Simulation summary

Task: estimate the GAM result for La3Pt3P2(001) surface (space group Cmcm, No. 63) (7.7 Å thin film).
Answer: density of states within about 0.2 eV of the Fermi level 0.749 states/eV per atom

Task: estimate the HSE06 result for VW2B2 (space group P4/mbm, No. 127).
Answer: density of states within about 0.2 eV of the Fermi level 0.303 states/eV per atom

Task: estimate the rVV10 result for MgCu4Tl (space group F-43m).
Answer: density of states within about 0.2 eV of the Fermi level 0.452 states/eV per atom

Q: What does HSE06 give for Hf5Fe4Zn (space group P4/mmm) (remark: doubtful)?
A: The density of states within about 0.2 eV of the Fermi level is 0.147 states/eV per atom.

Q: What does HSE06 give for Pd8Au(100) surface (space group I4/mmm, No. 139) (8.3 Å thin film)?
A: The density of states within about 0.2 eV of the Fermi level is 1.048 states/eV per atom.

Task: estimate the PBEsol+SOC result for RuCoPtPd (space group Pmmm, No. 47).
Answer: density of states within about 0.2 eV of the Fermi level 1.513 states/eV per atom, largest spin moment on one atom 1.561 μB and largest orbital moment on one atom, in size 0.091 μB

Q: What does HSE06 give for Ta2PdSb3 (space group P-4m2, No. 115)?
A: The density of states within about 0.2 eV of the Fermi level is 0.521 states/eV per atom, the shear modulus (Hill average) is 60.68 GPa, the Young's modulus (Hill average) is 160.0 GPa, the elastic constant C11 is 188.6 GPa, the elastic constant C12 is 130.3 GPa and the elastic constant C13 is 110.3 GPa.

Q: What does r²SCAN give for the (100) surface of MnNiCu2 (space group I4/mmm) (7.0 Å film)?
A: The density of states within about 0.2 eV of the Fermi level is 0.462 states/eV per atom, the spin polarisation near the Fermi level is -38.01 % and the largest spin moment on one atom is 4.126 μB.

Q: What does PBEsol give for Nb5Ru (space group Cmmm, No. 65) (applied [001]–[100] shear of +3%)?
A: The density of states within about 0.2 eV of the Fermi level is 0.751 states/eV per atom, the energy relative to the unstrained cell is 2.574 meV/atom and the shear stress is 1.598 GPa.

Q: What does vdW-DF-C09 give for TiTaSe4 (space group C2/m)?
A: The density of states within about 0.2 eV of the Fermi level is 0.473 states/eV per atom.

Q: What does HISS+SOC give for YLuAl6 (space group P-6m2) (remark: doubtful)?
A: The density of states within about 0.2 eV of the Fermi level is 0.255 states/eV per atom.

Q: What does optB88-vdW give for Heusler TiPd2In(110) surface (9.0 Å thin film)?
A: The density of states within about 0.2 eV of the Fermi level is 0.979 states/eV per atom.